Simulation summary

1. Ge2TcO6 [Pbcn]: HSE06 largest local moment 1.70 Bohr magnetons, Js 0.00 T, min(E_non-FM) − EFM -80 meV per magnetic atom
2. Ba4FeTaO8 [Cmmm], at a temperature of 300 K: r2SCAN+U third-order force as a percentage of the second-order force for classical thermal displacements 15, 4ph percentage of the scattering rate of heat-carrying modes 6, percentage contribution of tunneling to thermal conductivity 8
3. BaCo2(PO4)2 [R-3]: r2SCAN+U square root of the c-axis mean-square displacement (MSD) of Ba at 298 K 0.105 Å, Ba RMS displacement ⊥ c at 298 K 0.092 Å, square root of the c-axis mean-square displacement (MSD) of Co at 298 K 0.092 Å, Co RMS displacement ⊥ c at 298 K 0.068 Å, square root of the c-axis mean-square displacement (MSD) of P at 298 K 0.076 Å, P RMS displacement ⊥ c at 298 K 0.063 Å
4. Li2Ba2CeS5 [C2/m]: r2SCAN average Bader volume of Li 3.5 Å^3, average Bader volume of Ba 27.0 Å^3, average Bader volume of Ce 18.6 Å^3, average Bader volume of S 33.4 Å^3
5. Y4NiSb [P2_1/m]: r2SCAN average Bader volume of Y 21.4 Å^3, average Bader volume of Ni 32.8 Å^3, average Bader volume of Sb 43.7 Å^3
6. CrFe2P3 [Pnma], (101) facet: r2SCAN vacuum work function 5.00 eV
7. Cs2CdZnSb2 [Ibam]: r2SCAN+rVV10 zz component of the Zn electric-field-gradient tensor in its principal axis system -0.89 ×10²¹ V/m², Zn-site field-gradient asymmetry parameter 0.53, magnitude of CQ(Zn) 2.62 MHz, highest NQR transition frequency for Zn 0.748 MHz, zz component of the Sb electric-field-gradient tensor in its principal axis system -6.67 ×10²¹ V/m², Sb-site field-gradient asymmetry parameter 0.27
8. KPuO2 [R-3m]: r2SCAN hole effective mass in the ab plane 0.94 m_e, effective mass of holes in the c direction 34 m_e